La8As2O8Se [C2/m] | r2SCAN+rVV10 | total magnetic moment per formula unit: 0.00 μB
PaPt intermetallic [Pm3̄m] | DFT-r2SCAN | total spin moment: 0.75 μB/formula unit
Y₂Os₅B₄ (yttrium osmium boride) [Fmmm] | DFT-r2SCAN | net moment: 0.00 μB/formula unit
Li2CuFeO3 [P42/mnm] | DFT-r2SCAN (remark: another spin order may be lower) | magnetic moment: 4.16 μB/formula unit
V₄O₃F₉ [P1] | r2SCAN+U | net moment: 0.00 μB/formula unit
Hf₂ReIr intermetallic [P4/mmm] | DFT-r2SCAN | net magnetic moment: 0.00 μB per formula unit
MnBeGeSiAs₄ [I4̄] | WC (remark: another spin order may be lower) | total magnetic moment: 4.89 μB per formula unit
BaV₂Se₄ (barium vanadium selenide) [I422] | DFT-r2SCAN | net moment per formula unit: 0.00 μB
Lu₂N (lutetium nitride) [P6̄m2] | DFT-r2SCAN (remark: the magnetic order is undecided) | net moment per formula unit: 0.42 μB
HfTa2V6 [P-3m1] | DFT-PBE | magnetic moment: 0.00 μB per formula unit
Eu2IrRhGe2 [Pmc21] | PBE+U (remark: another spin order may be lower) | total spin moment: 14.23 μB per formula unit
Sb₂SeS₂ [P2₁] | r2SCAN+rVV10 | magnetic moment per formula unit: 0.00 μB
LaAg4Ga2 [Cmmm] | DFT-r2SCAN | net moment: 0.00 μB/formula unit
BaYb₂NiO₅ (barium ytterbium nickel oxide) [Immm] | r2SCAN+U | magnetic moment: 0.00 μB per formula unit
CrAu₅ intermetallic [P2/m] | BLYP (remark: not the ground state) | net moment: 4.21 μB/formula unit
hexagonal Li₃P | DFT-r2SCAN | net moment per formula unit: 0.00 μB
TiCo3N [Pm-3m] | WC (remark: another spin order may be lower) | net magnetic moment: 2.30 μB per formula unit
MgNiIn4 [I4/mcm] | DFT-r2SCAN | magnetic moment: 0.00 μB/formula unit
Ti₂B₂C [P6₃/mmc] | DFT-r2SCAN | magnetic moment: 0.00 μB/formula unit
ZrSiSb [P4/nmm] | DFT-PBE | magnetic moment: 0.00 μB/formula unit
ReRhPd2Pt [P-3m1] | DFT-r2SCAN (remark: the magnetic order is undecided) | magnetic moment: 0.41 μB/formula unit
Cs2Ag2HfTe4 [P42/mcm] | DFT-PBE | net magnetic moment: 0.00 μB per formula unit
Au₂In₃Pb intermetallic [Pn3̄m] | DFT-r2SCAN | magnetic moment per formula unit: 0.00 μB
Na3Mn5Ge6O20 [P-1] | r2SCAN+U | total spin moment: 0.00 μB/formula unit